Computed values

We ran DFT-LDA on yttrium carbide (Y3C) in Immm, No. 71 and found that its conventional cell volume is 190.7 Å³ and its number of formula units Z is 2.

We ran r2SCAN meta-GGA on calcium nickel ruthenium phosphide (Ca2Ni3RuP4) in P-4m2, No. 115 and found that its conventional cell volume is 146.3 Å³ and its number of formula units Z is 1.

We ran r2SCAN meta-GGA on L12 AlCu3 and found that its conventional cell volume (Z = 1) is 48.44 Å³.

We ran HSE06 hybrid DFT on hafnium rhodium indium silicide (HfRh4In2Si) in P4/mmm, No. 123 and found that its conventional cell volume (8 atoms) is 124.3 Å³.

When K2NiF4-type C2S in I4/mmm, No. 139 is calculated with MACE-MPA-0 (machine-learned potential), the conventional cell volume is 152.9 Å³ and the number of atoms in the cell is 14.

We ran r2SCAN meta-GGA on the Li-Ni-Al compound Li3Ni4Al2 in P-3m1, No. 164 and found that its conventional cell volume is 103.2 Å³, its number of atoms in the cell is 9 and its volume per atom is 11.47 Å³.

We ran PET-OMAD-S (machine-learned potential) on hcp cadmium metal and found that its conventional cell volume (2 atoms) is 41.93 Å³.

When griceite (lithium fluoride) is calculated with rVV10, the conventional cell volume is 65.52 Å³, the number of atoms in the cell is 8 and the volume per atom is 8.190 Å³.

When holmium palladium silicide (HoPd2Si) in Pnma, No. 62 is calculated with r2SCAN meta-GGA, the conventional cell volume is 276.5 Å³ and the number of formula units Z is 4.

When the Mg-Ti-In compound MgTi2In4 in I4/mmm, No. 139 is calculated with r2SCAN meta-GGA, the conventional cell volume is 310.0 Å³ and the number of formula units Z is 2.

We ran HSE06 hybrid DFT on calcium manganese oxide (Ca3Mn2O5) in R-3m, No. 166 and found that its conventional cell volume (hexagonal axes, 30 atoms) is 375.9 Å³ and its volume per atom is 12.53 Å³.

We ran GGA-PBE on Ca2Cd3 in P4/mbm and found that its conventional cell volume is 284.5 Å³ and its number of atoms in the cell is 10.

When InSb2S4Cl in C2/m is calculated with BLYP (remark: it relaxed far from the starting structure), the conventional cell volume (Z = 4) is 1030 Å³.

When Zn2SnSiN4 in Pc is calculated with GGA-PBE, the conventional cell volume (16 atoms) is 194.5 Å³.

When Ge7Si9 in R3m, No. 160 is calculated with GGA-PBEsol, the conventional cell volume (hexagonal axes) is 1015 Å³ and the number of formula units Z is 3.

When the Ru-Cu-Al compound RuCu3Al4 in Cmmm, No. 65 is calculated with MACE-MPA-0 (machine-learned potential), the conventional cell volume (Z = 2) is 211.2 Å³ and the volume per atom is 13.20 Å³.